DFT results

Compound  Symmetry  Method  Result
GaInN2  P3m1  PBE  conventional cell volume (12 atoms) 166.9 Å³
F3IZn2  Cm, no. 8  optB88-vdW+U  cell volume V (Z = 2) 255.4 Å³
Be2CdHgS4  I-4  MACE-MPA-0+D3(BJ) (machine-learned potential)  unit cell volume (16 atoms) 296.6 Å³
SrS3  Aea2  HSE06  cell volume V (Z = 4) 407.3 Å³
ThSi2-type YSi2  I41/amd  r2SCAN  cell volume V 230.2 Å³; number of formula units Z 4
B8Ni  P-1, no. 2  r2SCAN  volume of the unit cell 535.7 Å³; number of atoms in the cell 72; volume per atom 7.440 Å³
NaCl-type GaTe  -  rev-vdW-DF2  unit cell volume (Z = 4) 203.7 Å³
La2MgNbO6  R-3, no. 148  r2SCAN  volume of the unit cell (hexagonal axes) 381.3 Å³; number of atoms in the cell 30; volume per atom 12.71 Å³
FeMgY  C2/m, no. 12  r2SCAN  unit cell volume 268.4 Å³; number of atoms in the cell 12
MoNb  Cmmm, no. 65  rVV10  conventional cell volume (4 atoms) 69.30 Å³; volume per atom 17.32 Å³
rock-salt CaO  -  PBEsol  unit-cell volume (Z = 4) 108.4 Å³; volume per atom 13.55 Å³
lucabindiite (As4ClKO6)  -  r2SCAN+rVV10  unit cell volume 207.6 Å³; number of formula units Z 1
rock-salt InN  -  r2SCAN  unit cell volume 101.4 Å³; number of formula units Z 4; volume per atom 12.67 Å³
Nb2Pt  I4/mcm, no. 140  HSE06  unit cell volume (Z = 4) 210.1 Å³
RbSbSr  P63/mmc, no. 194  r2SCAN  conventional cell volume (6 atoms) 223.1 Å³
Br3Cl3Cs2Ge2  Cm, no. 8  PET-OMat-S (machine-learned potential)  cell volume V 732.3 Å³; number of atoms in the cell 20; volume per atom 36.61 Å³
RbTbSe2  R-3m  optB86b-vdW  unit cell volume (hexagonal axes, 12 atoms) 363.7 Å³
AsMnNi6  P4/mmm, no. 123  r2SCAN  conventional cell volume 89.76 Å³; number of atoms in the cell 8; volume per atom 11.22 Å³
PtY  Cmcm, no. 63  r2SCAN  unit-cell volume (8 atoms) 177.0 Å³
InKNbTe4Tl  I222, no. 23  r2SCAN  cell volume V 590.9 Å³; number of atoms in the cell 16; volume per atom 36.93 Å³
C3Mo3NbSi  Immm, no. 71  PBE  unit cell volume 191.9 Å³; number of formula units Z 2; volume per atom 11.99 Å³
SbTe4V  P-6m2, no. 187  PBE+D3(BJ)  unit cell volume (6 atoms) 160.0 Å³
tetradymite-type Bi2Se2Te  -  vdW-DF-cx  cell volume (hexagonal axes) 451.8 Å³; number of atoms in the cell 15; volume per atom 30.12 Å³
AgCo4Cu  P4/mmm, no. 123  r2SCAN  unit cell volume 72.63 Å³; number of atoms in the cell 6